{"formula": "Ba2NiPt", "sg": "R3m", "xc": "r²SCAN+rVV10", "sizes of spin moments (with spin-orbit coupling, Ni) [μB]": 0.37, "net spin moment (with spin-orbit coupling) [μB per formula unit]": 0.16}
{"formula": "Tl3Y2USe6", "sg": "C2/m", "xc": "r²SCAN+rVV10", "sizes of spin moments (with spin-orbit coupling, U) [μB]": 2.47}
{"formula": "PtCrTe4", "sg": "P2/m", "xc": "r²SCAN+rVV10", "sizes of spin moments (with spin-orbit coupling, Cr) [μB]": 3.06}
{"formula": "Na2TlPuCl8", "sg": "P2/m", "xc": "r²SCAN+U", "sizes of spin moments (with spin-orbit coupling, Pu) [μB]": 4.52}
{"formula": "TlPuSn2Cl8", "sg": "P-1", "xc": "r²SCAN+U", "sizes of spin moments (with spin-orbit coupling, Pu) [μB]": 4.55, "net spin moment (with spin-orbit coupling) [μB per formula unit]": 4.85}
{"formula": "CuNiTeO6", "sg": "P4_2nm", "xc": "r²SCAN+U", "sizes of spin moments (with spin-orbit coupling, Cu) [μB]": 0.93, "sizes of spin moments (with spin-orbit coupling, Ni) [μB]": 1.14}
{"formula": "Sr2CuNpO6", "sg": "C2/m", "xc": "DFT-r2SCAN", "sizes of spin moments (with spin-orbit coupling, Cu) [μB]": 0.62, "sizes of spin moments (with spin-orbit coupling, Np) [μB]": 1.00}
{"formula": "FrLiCm2O4", "sg": "Cmcm", "xc": "DFT-r2SCAN", "sizes of spin moments (with spin-orbit coupling, Cm) [μB]": 6.15}
{"formula": "FrCoF6", "sg": "P-1", "xc": "r²SCAN+U", "sizes of spin moments (with spin-orbit coupling, Co) [μB]": 1.55}
{"formula": "K3Li2HgF9", "sg": "P-3m1", "xc": "DFT-r2SCAN", "sizes of spin moments (with spin-orbit coupling, Hg) [μB]": 0.54}
{"formula": "C15H15Hf", "sg": "P6_3/m", "xc": "r²SCAN+rVV10", "sizes of spin moments (with spin-orbit coupling, Hf) [μB]": 0.34, "net spin moment (with spin-orbit coupling) [μB per formula unit]": 1.00}
{"formula": "SnTaV2O8", "sg": "Cmmm", "xc": "r²SCAN+U", "sizes of spin moments (with spin-orbit coupling, V) [μB]": 1.25, "net spin moment (with spin-orbit coupling) [μB per formula unit]": 3.00}
{"formula": "Ba2UCd2As4", "sg": "C2/m", "xc": "r²SCAN+rVV10", "sizes of spin moments (with spin-orbit coupling, U) [μB]": 2.01}
{"formula": "CsEu2I5", "sg": "P2_1/c", "xc": "r²SCAN+rVV10", "sizes of spin moments (with spin-orbit coupling, Eu) [μB]": 6.93, "net spin moment (with spin-orbit coupling) [μB per formula unit]": 13.96}
{"formula": "PuRuB4", "sg": "Pbam", "xc": "DFT-r2SCAN", "sizes of spin moments (with spin-orbit coupling, Pu) [μB]": 4.03}
{"formula": "BaEuZnTe3", "sg": "Cmcm", "xc": "r²SCAN+rVV10", "sizes of spin moments (with spin-orbit coupling, Eu) [μB]": 6.84, "net spin moment (with spin-orbit coupling) [μB per formula unit]": 6.97}
{"formula": "Ba3U2VS9", "sg": "P-3m1", "xc": "r²SCAN+rVV10", "sizes of spin moments (with spin-orbit coupling, U) [μB]": 1.17, "sizes of spin moments (with spin-orbit coupling, V) [μB]": 1.96}
{"formula": "Ti4GaSb", "sg": "P4/mcc", "xc": "DFT-r2SCAN", "sizes of spin moments (with spin-orbit coupling, Ti) [μB]": 0.57}
{"formula": "Ra2GdNpO6", "sg": "Fm-3m", "xc": "r²SCAN+U", "sizes of spin moments (with spin-orbit coupling, Gd) [μB]": 6.80, "sizes of spin moments (with spin-orbit coupling, Np) [μB]": 1.72, "net spin moment (with spin-orbit coupling) [μB per formula unit]": 8.86}
{"formula": "FeRh9Pt2", "sg": "P4/mmm", "xc": "DFT-r2SCAN", "sizes of spin moments (with spin-orbit coupling, Fe) [μB]": 3.38, "net spin moment (with spin-orbit coupling) [μB per formula unit]": 4.16}
{"formula": "Y3US6", "sg": "P2_1/m", "xc": "DFT-r2SCAN", "sizes of spin moments (with spin-orbit coupling, U) [μB]": 2.43}
{"formula": "Na2PbNpBr8", "sg": "P2/m", "xc": "r²SCAN+rVV10", "sizes of spin moments (with spin-orbit coupling, Np) [μB]": 2.83}
{"formula": "K2UNp2Se6", "sg": "C2/m", "xc": "r²SCAN+rVV10", "sizes of spin moments (with spin-orbit coupling, U) [μB]": 1.92, "sizes of spin moments (with spin-orbit coupling, Np) [μB]": 3.51}
{"formula": "CrIr4CuGa2", "sg": "P4/mmm", "xc": "DFT-r2SCAN", "sizes of spin moments (with spin-orbit coupling, Cr) [μB]": 2.44}
{"formula": "NaLaCoWO6", "sg": "P2_1", "xc": "r²SCAN+U", "sizes of spin moments (with spin-orbit coupling, Co) [μB]": 2.60}
{"formula": "EuAg2SnS4", "sg": "I222", "xc": "DFT-r2SCAN", "sizes of spin moments (with spin-orbit coupling, Eu) [μB]": 6.87}
{"formula": "Sr2FeCuSn4", "sg": "Amm2", "xc": "DFT-r2SCAN", "sizes of spin moments (with spin-orbit coupling, Fe) [μB]": 2.77}
{"formula": "Pt2FeAl", "sg": "P4/mmm", "xc": "DFT-r2SCAN", "sizes of spin moments (with spin-orbit coupling, Pt) [μB]": 0.21, "sizes of spin moments (with spin-orbit coupling, Fe) [μB]": 3.31}
{"formula": "Os2OCl8", "sg": "C2/m", "xc": "r²SCAN+rVV10", "sizes of spin moments (with spin-orbit coupling, Os) [μB]": 0.82}
{"formula": "CsBiCuCl6", "sg": "C2", "xc": "r²SCAN+U+rVV10", "sizes of spin moments (with spin-orbit coupling, Cu) [μB]": 0.61, "net spin moment (with spin-orbit coupling) [μB per formula unit]": 1.00}
{"formula": "Ni5Pd12Pt", "sg": "C2/m", "xc": "DFT-r2SCAN", "sizes of spin moments (with spin-orbit coupling, Ni) [μB]": 1.16, "sizes of spin moments (with spin-orbit coupling, Pd) [μB]": 0.29, "sizes of spin moments (with spin-orbit coupling, Pt) [μB]": 0.35, "net spin moment (with spin-orbit coupling) [μB per formula unit]": 9.02}
{"formula": "K3InNp2O9", "sg": "P-3m1", "xc": "DFT-r2SCAN", "sizes of spin moments (with spin-orbit coupling, Np) [μB]": 0.95}